{"compound": "orthorhombic Fe2Sn", "space_group": "Cmmm, orthorhombic", "method": "PET-OMat-S (machine-learned potential)", "unit cell volume [Å³]": 91.02, "number of atoms in the cell": 6, "volume per atom [Å³]": 15.17}
{"compound": "tetragonal SrAl2TiO6", "space_group": "I-42m, tetragonal", "method": "SevenNet-l3i5 (machine-learned potential)", "unit cell volume [Å³]": 203.4, "number of atoms in the cell": 20}
{"compound": "trigonal SrMgAg2Al2", "space_group": "P-3m1, trigonal", "method": "r2SCAN", "unit cell volume [Å³]": 134.8, "number of atoms in the cell": 6}
{"compound": "cubic Cs2CaMgCl6", "space_group": "Fm-3m, cubic", "method": "r2SCAN+rVV10", "unit cell volume [Å³]": 1121, "number of formula units Z": 4}
{"compound": "montroydite (mercury monoxide)", "space_group": "Pnma, orthorhombic", "method": "PBEsol+D3(BJ)", "remark": "doubtful: it relaxed to a cell whose proportions differ from the given one's by over 8%", "unit cell volume (Z = 4) [Å³]": 114.5}
{"compound": "tetragonal CuOsO3", "space_group": "I4122, tetragonal", "method": "r2SCANh", "unit cell volume (40 atoms) [Å³]": 505.2}
{"compound": "tetragonal CaTiIr2Ge", "space_group": "I-4m2, tetragonal", "method": "PBEsol", "unit cell volume (10 atoms) [Å³]": 181.7}
{"compound": "In6TeSeF14", "space_group": "Cm", "method": "rev-vdW-DF2", "unit cell volume [Å³]": 963.7, "number of formula units Z": 2}